MS0 run on Fr3KBr2Cl2 (No. 65) finished: cell volume (16 atoms) = 719.6 Å³
r²SCAN run on HgAlNO (No. 51) finished: unit-cell volume (Z = 2) = 127.0 Å³, volume per atom = 15.88 Å³
r²SCAN run on Na14Bi5 (No. 12) finished: unit cell volume (Z = 2) = 1091 Å³, volume per atom = 28.72 Å³
MACE-MPA-0 (machine-learned potential) run on NiInSn (No. 139) finished: volume of the conventional unit cell = 241.7 Å³, number of atoms in the cell = 12
mBEEF run on SnSe2 (No. 227) finished: unit cell volume (48 atoms) = 1326 Å³
r2SCAN+D3(BJ) run on tetradymite-type Sb2SeTe2 (No. 166) finished: volume of the unit cell (hexagonal axes, 15 atoms) = 463.1 Å³, volume per atom = 30.88 Å³
revPBE run on ordered Ta0.25Nb0.75P (No. 44) finished: cell volume (16 atoms) = 259.2 Å³
rev-vdW-DF2 run on Li2AgPb (No. 216) finished: volume of the conventional unit cell (Z = 4) = 314.2 Å³
PET-OMAD-S (machine-learned potential) run on K (No. 229) finished: cell volume = 141.2 Å³, number of atoms in the cell = 2
PET-OMat-S (machine-learned potential) run on Ni2CuZn3 (No. 123) finished: cell volume = 74.01 Å³, number of formula units Z = 1, volume per atom = 12.33 Å³
r²SCAN run on NiPtCuAl (No. 47) finished: unit cell volume (Z = 1) = 50.24 Å³
r²SCAN run on ZrSi (No. 65) finished: cell volume = 305.1 Å³, number of formula units Z = 8
LDA run on BaPbHf2O6 (No. 123) finished: conventional cell volume = 138.0 Å³, number of atoms in the cell = 10
HSE06 run on sodalite-type Sr4Al6O12Se finished: conventional cell volume (46 atoms) = 808.7 Å³, volume per atom = 17.58 Å³
r²SCAN run on Al5O3N3 (No. 25) finished: cell volume V (Z = 1) = 124.1 Å³
GFN1-xTB (tight binding) run on WMoS3Se (No. 8) (remark: doubtful: it relaxed to a cell whose proportions differ from the given one's by over 8%) finished: unit cell volume = 211.2 Å³, number of formula units Z = 2